DFT results

At the r²SCAN level, CuAu-ordered GaAlN2 (P-4m2) shows an energy above hull of 16 meV/atom, a cohesive energy of 5.13 eV/atom and a density of 4.75 g/cm³.
At the r2SCAN+rVV10 level, C10H10O2 (P-1, no. 2) shows an energy above hull of 181 meV/atom, a cohesive energy of 5.02 eV/atom and a density of 1.37 g/cm³.
At the r2SCAN+rVV10 level, RbSrNpCl6 (P-31c) shows an energy above hull of 89 meV/atom, a cohesive energy of 4.27 eV/atom, a density of 3.31 g/cm³ and a formation energy with spin-orbit coupling of -2.517 eV/atom.
At the r²SCAN level, Ag3Ga(PO4)2 (C2/m, no. 12) shows an energy above hull of 14 meV/atom, a cohesive energy of 4.61 eV/atom and a density of 5.86 g/cm³.
According to r2SCAN+U, In2CrF5 (P-1, no. 2) has an energy above hull of 9 meV/atom and a density of 4.73 g/cm³.
At the r2SCAN+rVV10 level, Rb2CeS2Cl2 (I4/mmm) shows an energy above hull of 103 meV/atom, a cohesive energy of 4.20 eV/atom and a density of 3.21 g/cm³.
According to r²SCAN, K2CuF4 (Cmce, no. 64) has an energy above hull of 0.0 meV/atom, a cohesive energy of 3.86 eV/atom and a density of 3.35 g/cm³. In experiments on K2CuF4 (phase not stated), the density is 3.29 g/cm³.
According to r²SCAN, Ba2Sb2O5 (P2_1/c, no. 14) has an energy above hull of 52 meV/atom, a cohesive energy of 4.82 eV/atom, a density of 6.12 g/cm³ and a formation energy with spin-orbit coupling of -2.217 eV/atom.
According to r2SCAN+rVV10, WOTe7Br5 (Pcca, no. 54) has an energy above hull of 4 meV/atom, a cohesive energy of 3.05 eV/atom, a density of 5.63 g/cm³ and a formation energy with spin-orbit coupling of -0.461 eV/atom.
At the r2SCAN+rVV10 level, Cs6Au2ClF3 (C2/m, no. 12) shows an energy above hull of 43 meV/atom, a cohesive energy of 3.27 eV/atom, a density of 5.46 g/cm³ and a formation energy with spin-orbit coupling of -1.900 eV/atom.
According to r²SCAN, CrVO4-type InPO4 has an energy above hull of 0.0 meV/atom, a cohesive energy of 5.11 eV/atom and a density of 4.78 g/cm³. In experiments on it, the density is 4.9 g/cm³.
At the r2SCAN+U level, InMoO4 (C2/c, no. 15) shows an energy above hull of 42 meV/atom and a density of 6.61 g/cm³.
At the r²SCAN level, LiAc2TaS6 (R-3, no. 148) shows an energy above hull of 10 meV/atom, a cohesive energy of 5.32 eV/atom, a density of 6.16 g/cm³ and a formation energy with spin-orbit coupling of -1.884 eV/atom.
At the r²SCAN level, V2O3(SeO3)2 (P2_1/c, no. 14) shows an energy above hull of 0.0 meV/atom, a cohesive energy of 4.75 eV/atom and a density of 3.85 g/cm³.
According to r2SCAN+rVV10, C15H17N3O (P-1, no. 2) has an energy above hull of 164 meV/atom, a cohesive energy of 4.90 eV/atom and a density of 1.37 g/cm³.
According to r²SCAN, NaSnBrF2 (P2_1/m, no. 11) has an energy above hull of 11 meV/atom, a cohesive energy of 3.66 eV/atom, a density of 4.17 g/cm³ and a formation energy with spin-orbit coupling of -2.169 eV/atom.
At the r2SCAN+rVV10 level, C16H16O2 (P21/c) shows an energy above hull of 169 meV/atom, a cohesive energy of 5.03 eV/atom and a density of 1.36 g/cm³.
At the r²SCAN level, tinaksite (K2NaCa2TiSi7O19(OH)) shows an energy above hull of 0.0 meV/atom, a cohesive energy of 6.00 eV/atom and a density of 2.81 g/cm³. Experimentally, it has a density of 2.82 g/cm³ (tinaksite).
At the r²SCAN level, InTiIrO6 (P4_2nm, no. 102) shows an energy above hull of 58 meV/atom, a cohesive energy of 5.36 eV/atom, a density of 7.33 g/cm³ and a formation energy with spin-orbit coupling of -1.897 eV/atom.
According to r²SCAN, MgAgAs-type LuAuSn has an energy above hull of 0.0 meV/atom, a cohesive energy of 4.55 eV/atom, a density of 11.32 g/cm³ and a formation energy with spin-orbit coupling of -0.914 eV/atom.
According to r2SCAN+U+rVV10, Cu(BF4)2 (C2/m, no. 12) has an energy above hull of 42 meV/atom and a density of 3.15 g/cm³.
At the r²SCAN level, CrTiVSe4 (Cm, no. 8) shows an energy above hull of 26 meV/atom, a cohesive energy of 4.36 eV/atom and a density of 5.55 g/cm³.
At the r²SCAN level, orthorhombic antiperovskite Ca3SiO (Pnma, no. 62) shows an energy above hull of 0.0 meV/atom, a cohesive energy of 4.39 eV/atom and a density of 2.63 g/cm³.
According to r2SCAN+rVV10, Ba3ThS7 (Imm2, no. 44) has an energy above hull of 0.0 meV/atom, a cohesive energy of 5.19 eV/atom, a density of 4.65 g/cm³ and a formation energy with spin-orbit coupling of -2.043 eV/atom.